DFT results

Within r²SCAN, tetragonal B₂CoFe₄Si [#140] is found to have an EFG tensor eigenvalue Vzz for Si of 1.81 ×10²¹ V/m², an EFG asymmetry parameter η at the Si site of 0.00, an EFG tensor eigenvalue Vzz for B of 0.25 ×10²¹ V/m², an EFG asymmetry parameter η at the B site of 0.48, a modulus of the boron nuclear quadrupole coupling e²Qq/h of 0.247 MHz and a highest NQR transition frequency for B of 0.128 MHz.
Within r²SCAN, the orthorhombic B₁₂Cr₂Nd₃W (130) surface [#65] is found to have a surface energy γ of 2.48 J/m².
Within r²SCAN, Ni2GeSi [P21/m] (at 300 K) is found to have a force from third-order IFCs as % of that from second-order IFCs at classical thermal displacements of 18, a percent 4-phonon contribution to τ⁻¹ of heat-carrying phonons of 4 and a coherence contribution to lattice thermal conductivity in percent of 3.
Ba4Sr(O2)5 [I4/m] was studied in r²SCAN, where its density equals 5.49 g/cm^3, its decomposition energy ΔEd (compound minus competing phases) equals 9 meV atom⁻¹ and its atomization energy per atom equals 4.64 eV atom⁻¹.
211 MAX phase chromium aluminum carbide was studied in OFR2, where its local spin moment on Cr equals 0.88 Bohr magnetons and its local spin moment on C equals 0.04 Bohr magnetons.
Within r²SCAN, TaNb2Mn [I4/mmm] is found to have a ρλ along the worst axis of 13.6 ×10⁻¹⁶ Ω m².
orthorhombic CaMnOS [#62] was studied in r²SCAN, where its EFG tensor eigenvalue Vzz for S equals -2.05 ×10²¹ V/m², its EFG asymmetry parameter η at the S site equals 0.07, its modulus of the sulfur nuclear quadrupole coupling e²Qq/h equals 3.44 MHz and its highest NQR transition frequency for S equals 1.72 MHz.
Within GGA-PBEsol, LaYGaSn [Amm2] is found to have an enthalpy of formation of -0.74 eV atom⁻¹.